First-principles data

strontium metaniobate (space group Pbam) | PBEsol | cell volume (Z = 2) 238.0 Å³ | volume per atom 13.22 Å³
KHg2InSe4 (space group I222) | PBEsol | unit cell volume (Z = 2) 481.3 Å³ | volume per atom 30.08 Å³
MgCdSn2SbAs3 (space group Cm) | r2SCAN | unit cell volume 472.1 Å³ | number of atoms in the cell 16
Mn3Ir2Pt3 (space group Ibam) | PBE | unit cell volume 458.2 Å³ | number of atoms in the cell 32
Na2TlSbO4 (space group I-42m) | MS1 | unit cell volume 275.8 Å³ | number of atoms in the cell 16
ZrPd8Zn2 (space group C2/m) | r2SCAN | unit cell volume (22 atoms) 332.4 Å³
Y2ScInN4 (space group Cmmm) | r2SCAN | cell volume (16 atoms) 215.3 Å³ | volume per atom 13.46 Å³
NbRu2Pt (space group C2/m) | r2SCAN+SOC | volume of the unit cell (Z = 2) 118.0 Å³
Sc4Se3Te3 (space group R-3m) | r2SCAN+D3(BJ) | cell volume (hexagonal axes) 805.4 Å³ | number of formula units Z 3
InGa7Se11 (space group P1) | r2SCAN+rVV10 | unit-cell volume 485.1 Å³ | number of atoms in the cell 19
IrO(OH) (space group Pmn21) | r2SCAN | cell volume (Z = 2) 67.44 Å³ | volume per atom 8.430 Å³
La3LuO6 (space group P3m1) | PBE | cell volume 156.4 Å³ | number of atoms in the cell 10 | volume per atom 15.64 Å³
Zr5S2 (space group C2/c) | r2SCAN | conventional cell volume (28 atoms) 549.9 Å³
AgCdAsS4 (space group I-4) | r2SCAN | volume of the unit cell 355.2 Å³ | number of atoms in the cell 14 | volume per atom 25.37 Å³
TaMo2N3 (space group R32) | HSE06 | unit-cell volume (hexagonal axes, Z = 3) 182.6 Å³ | volume per atom 10.14 Å³
RbCd2SnP3 (space group P42/mmc) | r2SCAN | cell volume V (Z = 2) 391.2 Å³
Ag2CuSbTe4 (space group I-42m) | r2SCAN+rVV10 | cell volume V 491.4 Å³ | number of formula units Z 2
K2NaInSb2 (space group Ibam) | PBE | cell volume V (Z = 4) 852.5 Å³
Co3Ni2Cu (space group P-3m1) | SevenNet-l3i5 (machine-learned potential) | unit cell volume 66.21 Å³ | number of atoms in the cell 6
La3Cu2Zn9 (space group Immm) | r2SCAN | unit cell volume (28 atoms) 524.7 Å³
cryolite (sodium aluminum fluoride) | LDA | unit-cell volume 218.8 Å³ | number of formula units Z 2
t-zirconium dioxide | LDA | volume of the unit cell (6 atoms) 64.59 Å³ | volume per atom 10.76 Å³
In3GaPSbAs2 (space group Pm) | PET-OMAD-S (machine-learned potential) | unit-cell volume 220.1 Å³ | number of formula units Z 1
Li2Ga2S3Te (space group C2) | MACE-MPA-0 (machine-learned potential) | volume of the conventional unit cell 364.8 Å³ | number of formula units Z 2